First-principles data

formula  space group  method  result
CsCl-type RuAl  -  PET-OMat-S (machine-learned potential)  unit cell volume (2 atoms) 27.14 Å³
CdFeO2  No. 98  PBE  unit cell volume (16 atoms) 217.8 Å³